crystal  space group  system  method  remark  result
RbYO2  R-3m  Rb on Y's site  HSE06  further charges may be stable  (-1/-2) double acceptor level above the valence band 1.23 eV; (-1/-2) double acceptor level below the conduction band 3.93 eV
ZnGaAsS  R3m, #160  Va_{As}  HSE06  further charges may be stable  (+3/+1) transition level above the valence band 0.07 eV; (+3/+1) transition level below the conduction band 1.85 eV; (+1/-1) transition level above the valence band 0.89 eV; (+1/-1) transition level below the conduction band 1.03 eV; (-1/-2) double acceptor level above the valence band 1.87 eV; (-1/-2) double acceptor level below the conduction band 0.05 eV
Ga2TeS2  Cc  Ga vacancy, site 4a at 0 0.07 0  r2SCAN+rVV10 with HSE06 band edges  further charges may be stable  (+1/0) donor level above the valence band 0.58 eV; (+1/0) donor level below the conduction band 1.94 eV; (0/-1) acceptor level above the valence band 0.93 eV; (0/-1) acceptor level below the conduction band 1.59 eV; (-1/-2) double acceptor level above the valence band 1.51 eV; (-1/-2) double acceptor level below the conduction band 1.02 eV
diamond cubic Si  Fd-3m, #227  Te_{Si}-C_{i}  r²SCAN  the host may rearrange around Te_Si–C_i(+1); the host may rearrange around Te_Si–C_i(0)  (+1/0) donor level above the valence band 0.36 eV